| formula | space group | case | functional | result | measured |
|---|---|---|---|---|---|
| half-Heusler ScRhTe | - | +2.25% biaxial strain in the (001) plane | DFT (PBEsol) | wavenumber of the lowest-lying optical phonon at the Brillouin zone centre (negative if imaginary) 165.3 cm^-1 | - |
| Sc4N2O3 | C2/m | - | PET-OMat-S+D3(BJ) (machine-learned potential) | wavenumber of the lowest-lying optical phonon at the Brillouin zone centre (negative if imaginary) 147.1 cm^-1; Tr(κ_L)/3 at 300 K 9.462 W/m-K; average lattice thermal conductivity of the isotopically pure crystal at 300 K 9.466 W/m-K | - |
| BaAlAs₂O₈ | P3̄m1, #164 | - | DFT (PBEsol) | wavenumber of the lowest-lying optical phonon at the Brillouin zone centre (negative if imaginary) -66.28 cm^-1 | - |
| HfZrCo₂Au₂Zn₂ | P4̄m2, #115 | - | SevenNet-l3i5 (machine-learned potential) | wavenumber of the lowest-lying optical phonon at the Brillouin zone centre (negative if imaginary) -41.61 cm^-1 | - |
| CaTi2O4-type MgAl₂O₄ | - | - | DFT (PBEsol) | wavenumber of the lowest-lying optical phonon at the Brillouin zone centre (negative if imaginary) 112.0 cm^-1; mean clamped-ion dielectric constant 3.330; n_∞ (orientational average) 1.825 | MgAl2O4 (Fd-3m): electronic permittivity 3 (from n squared); MgAl2O4 (spinel, Fd-3m): refractive index 1.717 (at 589 nm, natural) |
| Ba₂WO₅ | Pnma, #62 | - | DFT (r2SCAN) | wavenumber of the lowest-lying optical phonon at the Brillouin zone centre (negative if imaginary) 36.43 cm^-1; mean clamped-ion dielectric constant 4.221; n_∞ (orientational average) 2.054 | - |
| HfSnGe₂O₈ | Cm, #8 | - | DFT (PBEsol) | wavenumber of the lowest-lying optical phonon at the Brillouin zone centre (negative if imaginary) 87.17 cm^-1; mean clamped-ion dielectric constant 4.187; n_∞ (orientational average) 2.046 | - |
| In₆GaAlAs₈ | R3m, #160 | - | DFT (r2SCAN) | wavenumber of the lowest-lying optical phonon at the Brillouin zone centre (negative if imaginary) 24.48 cm^-1; Tr(κ_L)/3 at 300 K 15.02 W/m-K; phonon thermal conductivity κ_ph in the plane normal to c at 300 K 16.58 W/m-K; phonon thermal conductivity along the c-axis at 300 K 11.92 W/m-K; average lattice thermal conductivity of the isotopically pure crystal at 300 K 15.06 W/m-K | - |